With r²SCAN, we obtain for tetragonal RhBe3 (I4/mmm, #139) a formation energy ΔE_cp relative to the most competing phases of 44 meV per atom and a D(E_F) of 0.24 per eV per atom.

With r2SCAN+rVV10, we obtain for LiNbN2 (P21/m) a formation energy ΔE_cp relative to the most competing phases of 28 meV per atom.

With r2SCANh, we obtain for orthorhombic lutetium oxyhydroxide (LuO(OH)) (Pnma, #62) a formation energy ΔE_cp relative to the most competing phases of -18 meV per atom.

Calculations on orthorhombic Li3Si (Cmmm, #65) with GGA-PBE yield a formation energy ΔE_cp relative to the most competing phases of 40 meV per atom.

With r2SCAN+rVV10, we obtain for orthorhombic NaHgVO4 (Cmcm, #63) a formation energy ΔE_cp relative to the most competing phases of 6 meV per atom.

Calculations on ScZrSi3 (Pmmn) with r²SCAN yield a formation energy ΔE_cp relative to the most competing phases of 16 meV per atom and a D(E_F) of 0.45 per eV per atom.

With r2SCAN+D4, we obtain for triclinic C2H6O2Se (P-1, #2) a formation energy ΔE_cp relative to the most competing phases of 261 meV per atom.

Calculations on orthorhombic Ti2NiP2 (Pmn2_1, #31) with r²SCAN yield a formation energy ΔE_cp relative to the most competing phases of 30 meV per atom and a D(E_F) of 0.39 per eV per atom.

Calculations on orthorhombic MoB2O6 (Pmn2_1, #31) with r²SCAN yield a formation energy ΔE_cp relative to the most competing phases of 33 meV per atom.

Calculations on cubic ScRh2In (Fm-3m, #225) with r²SCAN yield a formation energy ΔE_cp relative to the most competing phases of -45 meV per atom and a D(E_F) of 0.16 per eV per atom.

Calculations on tetragonal VMo2P (I-42m, #121) with r²SCAN yield a formation energy ΔE_cp relative to the most competing phases of -1 meV per atom and a D(E_F) of 0.48 per eV per atom.

With r²SCAN, we obtain for MgNiP2 (P21/c) a formation energy ΔE_cp relative to the most competing phases of 171 meV per atom.

Calculations on tetragonal W11B4P4 (P-4m2, #115) with r²SCAN yield a formation energy ΔE_cp relative to the most competing phases of 102 meV per atom, an E_coh per atom of 6.87 eV/atom and a D(E_F) of 0.45 per eV per atom.

With r²SCAN, we obtain for monoclinic lithium orthothiostannate (Li4SnS4) (C2/c, #15) a formation energy ΔE_cp relative to the most competing phases of 66 meV per atom.

With r²SCAN, we obtain for orthorhombic Ba3SrSn3Si (Amm2, #38) a formation energy ΔE_cp relative to the most competing phases of 40 meV per atom and a D(E_F) of 0.29 per eV per atom.

With r2SCAN+rVV10, we obtain for monoclinic TlBaScBr6 (P2_1, #4) a formation energy ΔE_cp relative to the most competing phases of -4 meV per atom.

Calculations on hexagonal CoNi2Ge3 (P6_3/mmc, #194) with r²SCAN yield a formation energy ΔE_cp relative to the most competing phases of 54 meV per atom.

With r²SCAN, we obtain for NaCu4S4 (C2/m) a formation energy ΔE_cp relative to the most competing phases of 49 meV per atom and a D(E_F) of 0.88 per eV per atom.

Calculations on LaNiIr4 (Ima2) with r²SCAN yield a formation energy ΔE_cp relative to the most competing phases of 12 meV per atom and a D(E_F) of 0.90 per eV per atom.

Calculations on orthorhombic caesium sulfide (Cs2S) (Pbca, #61) with r²SCAN yield a formation energy ΔE_cp relative to the most competing phases of 39 meV per atom.

Calculations on Li2Mg2HgCd5 (Amm2) with r²SCAN yield a formation energy ΔE_cp relative to the most competing phases of 20 meV per atom and a D(E_F) of 0.26 per eV per atom.

Calculations on Fe2TeO6 (P21) with r2SCAN+rVV10 yield a formation energy ΔE_cp relative to the most competing phases of 39 meV per atom.

With r2SCAN+rVV10, we obtain for cubic Ac4Bi3Po (Pm-3m, #221) a formation energy ΔE_cp relative to the most competing phases of 8 meV per atom and a D(E_F) of 0.27 per eV per atom.

Calculations on rhombohedral Mg3Ni4O8 (R-3m, #166) with r2SCAN+U yield a formation energy ΔE_cp relative to the most competing phases of 9 meV per atom.